DFT results

[r2SCAN meta-GGA] Mg2CrRh3 [Cmmm]: Bader volume averaged over Mg sites = 5.1 Å3, Bader volume averaged over Cr sites = 10.3 Å3, Bader volume averaged over Rh sites = 21.7 Å3
[r2SCAN meta-GGA] Mg2Ni21B6 [Fm-3m]: Bader volume averaged over Mg sites = 5.1 Å3, Bader volume averaged over Ni sites = 11.0 Å3, Bader volume averaged over B sites = 7.1 Å3